Calculated properties

formula	symmetry	method	remark	bulk over shear modulus	longitudinal sound speed [km/s]	transverse sound speed [km/s]	mean sound speed [km/s]	Debye temperature [K]	minimum lattice thermal conductivity [W/(m K)]
Ti₂Co₃Zn	P4/mmm, #123	r2SCAN	metallic, and in good metals electrons carry most of the heat	1.80	6.11	3.45	3.84	489	1.3